{"compound": "cubic Ti3AlC", "space_group": "Pm-3m", "method": "SevenNet-0 (machine-learned potential)", "volume of the unit cell [Å³]": 73.01, "number of formula units Z": 1}
{"compound": "ZrRhCuSi2", "space_group": "F222", "method": "GGA-PBEsol", "volume of the unit cell (Z = 4) [Å³]": 289.9}